Calculated properties

Ta2NbW6Os (P4/mmm); r2SCAN; density 17.83 g/cm³; energy above competing phases 30 meV/atom; cohesive energy 7.97 eV/atom; states at Fermi level 0.37 per eV per atom